DFT results

IrSc₂O₆ (P4₂/mnm) by r²SCAN shifted to the HSE06 gap -> calculated excess of the optical onset over the energy gap 0.08 eV, E_onset (direct absorption, α = 10/μm) 1.92 eV, 589 nm absorption coefficient due to k-conserving transitions 6.7 per μm, ideal solar conversion efficiency of a 0.5 micron thick PV cell without phonon-assisted absorption 28.4 %
Lu₄Ca₃O₉ (R3), holes by r²SCAN + spin-orbit coupling (remark: The holes are so heavy that they may hop rather than move in bands, which the calculation assumes) -> max. power factor/τ (T = 300 K) 5.5 ×10¹⁰ W/(m K² s), max. power factor/τ (T = 600 K) 6.5 ×10¹⁰ W/(m K² s), max. power factor/τ (T = 900 K) 6.2 ×10¹⁰ W/(m K² s)
Ga₇Se₁₀ (R32) by r²SCAN+rVV10 -> effective mass of conduction electrons within the a–b plane 0.80 m₀, electron effective mass along the c axis 0.63 m₀
CaRb₄F₆ (R-3c) by r2SCAN -> E above hull 18 meV per atom, E_coh per atom 4.18 eV per atom, ρ 3.69 g/cm³
InPd₄Se₈ (F-43m) by r2SCAN -> interband contribution to ε2 at 0.5 eV 23, interband contribution to ε2 at 0.75 eV 29, interband contribution to ε2 at 1 eV 15, interband contribution to ε2 at 1.25 eV 13, interband contribution to ε2 at 1.5 eV 6.5, interband contribution to ε2 at 2 eV 15
HfAgCsTe₃ (P2₁/m), Al_Hf by HSE06 -> (0/−1) CTL above the VBM 0.03 eV, (0/−1) CTL below the CBM 0.74 eV
SmKP₂S₆ (P2₁) by r2SCAN -> conduction-band effective mass 2.30 m₀
AlCoY₄ (F-43m) by r2SCAN -> bulk modulus B 58 GPa
CrSn(SO4)2 (C2/m) by r²SCAN+U shifted to the HSE06 gap -> E_onset (direct absorption, α = 1/μm) 3.65 eV, calculated excess of the optical onset over the energy gap 0.48 eV, E_onset (direct absorption, α = 10/μm) 6.42 eV, 589 nm absorption coefficient due to k-conserving transitions 0.00 per μm, ideal solar conversion efficiency of a 0.5 micron thick PV cell without phonon-assisted absorption 1.2 %
Ni₄ZnO₅ (C2/m) by r²SCAN+U -> average on-site harmonic force constant for zinc 144 N/m, average on-site harmonic force constant for nickel 202 N/m, average on-site harmonic force constant for oxygen 165 N/m
C₂ClNO (P-1), at 6 GPa by HSE06+D3(BJ) -> minimum optical phonon frequency ω_min at the Γ point (imaginary modes negative) 105.5 cm⁻¹
amorphous C58Si16N14H12 at 2.920 g/cm³ by r²SCAN+rVV10 (remark: a learned potential made the glass; the glass is under strong stress; the alloy has partly unmixed) -> Cahill–Pohl κ_min at 300 K 1.9 W m-1 K-1, Cahill minimum lattice thermal conductivity κ_min at high temperature 3.7 W m-1 K-1, vL 12.0 km/s, transverse acoustic velocity 6.86 km/s